Calculated properties

crystal & space group & theory & remark & excess enthalpy over a mechanical mixture of I41/amd TiO$_2$ and I41/amd ZrO$_2$ [meV atom⁻¹] \\
\hline
zirconium titanate & I-4m2 & PBE & doubtful: the cell and its end members may not have kept one structure & 24.52 \\